At the r2SCAN with spin-orbit coupling level, MgPtI₆ (P312) (element: I) shows a field gradient Vzz at I of 76.59 10²¹ V/m², an asymmetry η of the gradient at I of 0.43, a quadrupole coupling of ¹²⁷I of 1274.2 MHz and a frequency of ¹²⁷I's highest NQR line of 369.6 MHz.